Simulation summary

## NiF2(100)/c-BN(110) heterointerface
r2SCAN+rVV10 with HSE06 band edges results
valence band offset ΔE_v (positive if lower in the substrate): -1.68 eV
conduction band offset ΔE_c (positive if lower in the substrate): -1.48 eV

## SiC(110) (F-43m)/Bi2Te3(0001) heterointerface
r2SCAN+rVV10 with HSE06 band edges results
valence band offset ΔE_v (positive if lower in the substrate): -0.868 eV
conduction band offset ΔE_c (positive if lower in the substrate): 1.09 eV

## Cu2ZnSiS4(010)/Ba2Bi2O5(100) heterointerface
r2SCAN+rVV10 with HSE06 band edges results
valence band offset ΔE_v (positive if lower in the substrate): 0.747 eV
conduction band offset ΔE_c (positive if lower in the substrate): 0.718 eV

## R3m GeTe(11-20) on I-42d CuGaSe2(101)
r2SCAN+rVV10 with HSE06 band edges results
valence band offset ΔE_v (positive if lower in the substrate): 0.751 eV
conduction band offset ΔE_c (positive if lower in the substrate): 0.0927 eV

## MgPSe3(0001)/Ca4Sb2O(001) heterointerface
r2SCAN+rVV10 with HSE06 band edges results
valence band offset ΔE_v (positive if lower in the substrate): -2.54 eV
conduction band offset ΔE_c (positive if lower in the substrate): -0.903 eV

## HgCdO2(100)/SnO2(110) heterointerface
r2SCAN+rVV10 with HSE06 band edges results
valence band offset ΔE_v (positive if lower in the substrate): 1.92 eV
conduction band offset ΔE_c (positive if lower in the substrate): 0.914 eV

## Pbam PbZrO3(100) on P63/mmc WS2(0001)
r2SCAN+rVV10 with HSE06 band edges results
valence band offset ΔE_v (positive if lower in the substrate): -0.03 eV
conduction band offset ΔE_c (positive if lower in the substrate): 2.00 eV

## BaH2(011)/cubic La2O3(110) heterointerface
r2SCAN+rVV10 with HSE06 band edges results
valence band offset ΔE_v (positive if lower in the substrate): 0.81 eV

## F-43m GaAs(110) on P-4m2 InGaP2(100) [zincblende (110)]
r2SCAN+rVV10 results
remark: not checked against measurements
valence band offset ΔE_v (positive if lower in the substrate): 0.33 eV
conduction band offset ΔE_c (positive if lower in the substrate): -0.13 eV
experimental value: the interface of Ga0.5In0.5P with GaAs: valence band offset 262 meV, or 0.262 eV (GaAs's edge is the higher, film, lattice-matched, from band gap difference of 483 meV minus measured conduction band offset, infrared intersubband absorption); the interface of GaAs with In0.5Ga0.5P: conduction band offset 0.12 eV (In0.5Ga0.5P's edge is the higher)

## NaCl(110)/CaZrO3(100) heterointerface, fit 3
r2SCAN+rVV10 with HSE06 band edges results
valence band offset ΔE_v (positive if lower in the substrate): -1.26 eV
conduction band offset ΔE_c (positive if lower in the substrate): -0.206 eV

## I-4 InPS4(100) on P42/mnm TiO2(100)
r2SCAN+rVV10 with HSE06 band edges results
valence band offset ΔE_v (positive if lower in the substrate): 0.984 eV
conduction band offset ΔE_c (positive if lower in the substrate): 1.08 eV

## tetragonal GeO2(101)/Na2Te(111) heterointerface
r2SCAN+rVV10 with HSE06 band edges results
valence band offset ΔE_v (positive if lower in the substrate): -2.46 eV
conduction band offset ΔE_c (positive if lower in the substrate): -1.43 eV